DFT results

Task: estimate the LDA result for ZrSnS2Se2 (P3m1) (-1.2% biaxial strain in the (0001) plane).
Answer: mean electron effective mass 0.38 electron masses

Q: What does r2SCAN+rVV10 give for Cs2GdTbTe4 (P-3m1)?
A: The mean electron effective mass is 0.54 electron masses.

Q: What does mBJ give for ordered Hg$_{0.75}$Zn$_{0.25}$Te (Pc, No. 7)?
A: The mean electron effective mass is 0.04 electron masses.

Task: estimate the mBJ result for Pb$_{2}$P$_{2}$O$_{7}$ (C2/m, No. 12).
Answer: mean electron effective mass 0.75 electron masses

Q: What does r2SCAN+rVV10 give for RhGeTe3 (R-3)?
A: The mean electron effective mass is 0.31 electron masses.

Task: estimate the r²SCAN result for Pb$_{2}$MnTeO$_{6}$ (Fm$\bar{3}$m, No. 225) (remark: not the ground state).
Answer: mean electron effective mass 0.43 electron masses

Q: What does HSE06 give for ordered Cd$_{0.2}$Zn$_{0.8}$S$_{0.6}$Se$_{0.4}$ (R3m, No. 160)?
A: The mean electron effective mass is 0.17 electron masses.

Task: estimate the HSE06+D3 result for C16H10HgN4O2 (P-1).
Answer: mean electron effective mass 1.09 electron masses

Q: What does r²SCAN give for ScAsS (Pnma, No. 62)?
A: The mean electron effective mass is 0.35 electron masses.

Q: What does r2SCAN+rVV10 give for KYSeS (R3m, No. 160)?
A: The mean electron effective mass is 0.56 electron masses.

Q: What does r²SCAN give for BaGaGeH (P3m1, No. 156)?
A: The mean electron effective mass is 0.05 electron masses.

Q: What does mTASK give for KAlSe$_{2}$ (I4/mcm, No. 140)?
A: The mean electron effective mass is 0.44 electron masses.

Q: What does r2SCAN+rVV10 give for RbBa$_{2}$NpS$_{5}$ (Immm, No. 71)?
A: The mean electron effective mass is 3.10 electron masses.

Q: What does r2SCAN+rVV10 give for Cs$_{6}$OS$_{2}$ (P2$_{1}$/c, No. 14)?
A: The mean electron effective mass is 0.47 electron masses.

Task: estimate the HSE06+D3(BJ) result for Ge$_{3}$S$_{5}$Se (Cm, No. 8) (remark: doubtful).
Answer: mean electron effective mass 0.32 electron masses

Q: What does r2SCAN+rVV10 give for NaTlSn$_{2}$F$_{6}$ (R3, No. 146)?
A: The mean electron effective mass is 1.10 electron masses.

Task: estimate the GLLB-SC result for ordered ZnS$_{0.5}$Se$_{0.25}$Te$_{0.25}$ (P3m1, No. 156) (+1% strain applied along the [0001] axis).
Answer: mean electron effective mass 0.15 electron masses

Task: estimate the TASK result for B$_{6}$NAs$_{5}$ (Pmm2, No. 25).
Answer: mean electron effective mass 0.35 electron masses

Q: What does TM give for ScInS2 (P63/mmc)?
A: The mean electron effective mass is 0.41 electron masses.

Task: estimate the r2SCAN+U+rVV10 result for Cs5RbZnCoO5 (Cm).
Answer: mean electron effective mass 0.48 electron masses

Task: estimate the r2SCAN+rVV10 result for Ba$_{4}$Fe$_{2}$S$_{4}$I$_{5}$ (I4/m, No. 87).
Answer: mean electron effective mass 3.00 electron masses

Task: estimate the r2SCAN+D3(BJ) result for ordered Ga$_{0.6}$Al$_{0.4}$P$_{0.4}$Sb$_{0.6}$ (R3m, No. 160) (remark: doubtful).
Answer: mean electron effective mass 0.43 electron masses

Q: What does PBEsol give for ordered TlKSe$_{0.5}$S$_{0.5}$ (P2$_{1}$/c, No. 14) (periodic 2/2 multilayer)?
A: The mean electron effective mass is 0.54 electron masses.

Q: What does LDA give for Li$_{7}$NbO$_{6}$ (R3, No. 146) ((11$\bar{2}$0) in-plane biaxial strain of -1%) (remark: doubtful: the differences between the cells may be largely numerical noise or rounding)?
A: The mean electron effective mass is 2.41 electron masses.